tetragonal SrHCl [P4/nmm, No. 129] by r2SCAN -> theoretical direct gap E_g^dir 4.42 eV
tetragonal ordered Hf₀.₅Ti₂.₅Sn₂ [P4/m, No. 83], +0.75% biaxial strain parallel to (001) by LDA -> electronic density of states near the Fermi level (within about 0.2 eV) 0.997 states/eV per atom
tetragonal MgIn₂SnAs₄ [I4̄2m, No. 121], Ti incorporated on the Mg sublattice by the study of a defect (r2SCAN+rVV10, against HSE06's band edges) -> ΔE_f of the defect at midgap under optimal growth conditions for its formation 1.31 eV
triclinic C₁₄H₁₀O₂ [P1̄, No. 2] by r2SCAN+rVV10 -> effective mass of electrons at an angle of 20° to the normal of the ab plane 2.7 m_0, effective mass of electrons at an angle of 12° to the crystallographic a axis 4.5 m_0, m_e* at 14° from the (010) plane normal 21 m_0
trigonal SrTaAsO₆ [P312, No. 149] by r2SCAN (remark: signs depend on the cell's orientation) -> second-order NLO tensor element d22 1.89 pm/V
rhombohedral CsBa₂La₁₁Cu₂₀Au₄ [R3̄m, No. 166] by PBEsol -> ΔE_f -0.25 eV atom⁻¹
amorphous As–Te–S (5 at.% As, 58 at.% Te and 37 at.% S) by r2SCAN+rVV10 (remark: a learned potential made the glass) -> harmonic c_V at 500 K 0.272 J/g·K, harmonic c_V at 600 K 0.274 J/g·K
zinc-blende GaP, defect pair of a H interstitial and Cd incorporated on the Ga sublattice by HSE06 (remark: shallow levels aren't counted) -> most positive stable charge state 0 e, q_min (most negative stable charge) -2 e